HSE06 with spin-orbit coupling where it matters, at 300 K predicts that Pb$_{7}$Bi$_{4}$Se$_{13}$ in #12 has a m*$_{DOS}$,e (HSE06) of 0.24 m_e.
HSE06 with spin-orbit coupling where it matters, at 300 K predicts that BaMgO$_{2}$ in #63 has a m*$_{DOS}$,e (HSE06) of 0.63 m_e.